Simulation summary

Ni<sub>4</sub>PtZr (F-43m) / PBEsol+DMFT / electronic heat capacity coefficient γ: 23.238 mJ/(mol K²)
RuWB<sub>4</sub> (P-6m2), (11-20) surface plane, film 4.4 angstroms in thickness / PBEsol+DMFT / electronic heat capacity coefficient γ: 7.194 mJ/(mol K²)
La2YbSi2 (P4/mbm) / DFT (r2SCAN) / energy above hull: 0.0 meV/atom / cohesive energy: 4.62 eV/atom / states at Fermi level: 0.56 per eV per atom / unenhanced Sommerfeld coefficient: 6.55 mJ/(mol K²) / density: 6.20 g/cm³ / formation energy with spin-orbit coupling: -0.780 eV/atom
Mo<sub>3</sub>Te<sub>4</sub> (R-3) / DFT (r2SCAN) / isochoric heat capacity (50 K): 62.3 J/(mol K) / isochoric heat capacity (100 K): 120.4 J/(mol K) / isochoric heat capacity (200 K): 156.8 J/(mol K) / isochoric heat capacity (298 K): 166.6 J/(mol K) / isochoric heat capacity (600 K): 172.2 J/(mol K) / isochoric heat capacity (1000 K): 173.6 J/(mol K)
InBiTe<sub>2</sub> (R-3m) / PET-OMAD-S (machine-learned potential) / lowest optical phonon at the zone centre (negative if imaginary): 59.62 cm⁻¹ / mean linear thermal expansion coefficient at 300 K: 18.89 10⁻⁶/K / mean Grüneisen parameter at 300 K: 1.610 / heat capacity at constant pressure at 300 K: 101.28 J/(mol K) / entropy at 298.15 K: 207.56 J/(mol K)
Sr<sub>4</sub>SSe<sub>3</sub> (P4/mmm) / DFT (r2SCAN) / lowest optical phonon at the zone centre (negative if imaginary): 50.88 cm⁻¹ / mean linear thermal expansion coefficient at 300 K: 14.01 10⁻⁶/K / thermal expansion coefficient across the c axis at 300 K: 14.46 10⁻⁶/K / thermal expansion coefficient along the c axis at 300 K: 13.11 10⁻⁶/K / mean Grüneisen parameter at 300 K: 1.468 / heat capacity at constant pressure at 300 K: 196.48 J/(mol K)
CrF<sub>3</sub> (R-3c) / r2SCAN, quasi-harmonic to first order, at constant pressure, with the electrons' part, if any / heat capacity at constant pressure at 300 K by r2SCAN: 80.0 J/(mol K); vs experimental value: heat capacity 78.74 J/(mol K) (298 K)
Cu<sub>3</sub>Al<sub>4</sub>Co (P3m1) / PBEsol+DMFT / electronic heat capacity coefficient γ: 15.984 mJ/(mol K²)
Rb<sub>2</sub>CN<sub>2</sub> (C2/m) / DFT (r2SCAN) / isochoric heat capacity (50 K): 42.5 J/(mol K) / isochoric heat capacity (100 K): 71.0 J/(mol K) / isochoric heat capacity (200 K): 88.5 J/(mol K) / isochoric heat capacity (298 K): 96.5 J/(mol K) / isochoric heat capacity (600 K): 110.0 J/(mol K) / isochoric heat capacity (1000 K): 117.5 J/(mol K)
TiHf<sub>3</sub>Se<sub>5</sub>Te<sub>3</sub> (P3m1), +0.8% uniaxial deformation along [1-100] / PBEsol+DMFT / electronic heat capacity coefficient γ: 5.29 mJ/(mol K²)
Al<sub>2</sub>MgB<sub>6</sub> (P6/mmm) / DFT (r2SCAN) / energy above hull: 7 meV/atom / cohesive energy: 5.25 eV/atom / states at Fermi level: 0.09 per eV per atom / unenhanced Sommerfeld coefficient: 1.89 mJ/(mol K²) / density: 3.04 g/cm³
GaZn<sub>2</sub>Au<sub>6</sub> (C2/m) / DFT (r2SCAN) / energy above hull: 46 meV/atom / cohesive energy: 3.05 eV/atom / states at Fermi level: 0.28 per eV per atom / unenhanced Sommerfeld coefficient: 5.94 mJ/(mol K²) / density: 15.26 g/cm³ / formation energy with spin-orbit coupling: -0.135 eV/atom
PtCoLa<sub>2</sub>Ge<sub>4</sub> (Amm2) / PBEsol+DMFT / electronic heat capacity coefficient γ: 9.864 mJ/(mol K²)
In<sub>2</sub>Cu<sub>2</sub>Pt<sub>2</sub>ZrHf (P-4m2) / DFT (r2SCAN) / energy above hull: 37 meV/atom / cohesive energy: 5.14 eV/atom / states at Fermi level: 0.34 per eV per atom / unenhanced Sommerfeld coefficient: 6.40 mJ/(mol K²) / density: 12.34 g/cm³ / formation energy with spin-orbit coupling: -0.638 eV/atom
Al-Hf-O-N glass (cation ratio Al:Hf = 92:8, N/(N+O) = 0.5) / r2SCAN+rVV10 (remark: a learned potential made the glass) / vibrational entropy at 300 K: 1.58 k_B per atom / zero-point energy: 91.0 meV/atom
Ta2FeSi2 (P4/mbm), at 8 GPa / PBEsol+DMFT / electronic heat capacity coefficient γ: 2.435 mJ/(mol K²)
Au<sub>4</sub>Sr<sub>3</sub>Ge<sub>4</sub> (Immm) / DFT (r2SCAN) / energy above hull: 41 meV/atom / cohesive energy: 3.75 eV/atom / states at Fermi level: 0.48 per eV per atom / unenhanced Sommerfeld coefficient: 12.5 mJ/(mol K²) / density: 8.50 g/cm³ / formation energy with spin-orbit coupling: -0.626 eV/atom
Pd<sub>5</sub>Y<sub>2</sub>Ge<sub>2</sub> (P4/mmm) / DFT (r2SCAN) / energy above hull: 12 meV/atom / cohesive energy: 4.93 eV/atom / states at Fermi level: 0.32 per eV per atom / unenhanced Sommerfeld coefficient: 6.75 mJ/(mol K²) / density: 8.92 g/cm³
Ni3S (C2/m), at 5 GPa / PBEsol+DMFT / electronic heat capacity coefficient γ: 14.324 mJ/(mol K²)
EuIr2Ge2 (I4/mmm) / DFT (r2SCAN) / energy above hull: 0.0 meV/atom / cohesive energy: 5.62 eV/atom / states at Fermi level: 0.47 per eV per atom / unenhanced Sommerfeld coefficient: 5.50 mJ/(mol K²) / density: 12.34 g/cm³ / formation energy with spin-orbit coupling: -0.763 eV/atom
Rh<sub>5</sub>Co<sub>4</sub> (I4/mmm) / DFT (r2SCAN) / energy above hull: 70 meV/atom / cohesive energy: 5.08 eV/atom / states at Fermi level: 0.80 per eV per atom / unenhanced Sommerfeld coefficient: 17.10 mJ/(mol K²) / density: 10.81 g/cm³
TiV2N (P4/nmm) / PBEsol+DMFT / electronic heat capacity coefficient γ: 8.772 mJ/(mol K²)
K3Ta3Si2O13 (P-62m) / DFT (r2SCAN) / isochoric heat capacity (50 K): 76 J/(mol K) / isochoric heat capacity (100 K): 185 J/(mol K) / isochoric heat capacity (200 K): 317 J/(mol K) / isochoric heat capacity (298 K): 388 J/(mol K) / isochoric heat capacity (600 K): 475 J/(mol K) / isochoric heat capacity (1000 K): 504 J/(mol K)
HfMn4B2 (Cmmm) / DFT (r2SCAN) / energy above hull: 108 meV/atom / cohesive energy: 4.87 eV/atom / states at Fermi level: 0.39 per eV per atom / unenhanced Sommerfeld coefficient: 6.51 mJ/(mol K²) / density: 8.72 g/cm³ / formation energy with spin-orbit coupling: -0.351 eV/atom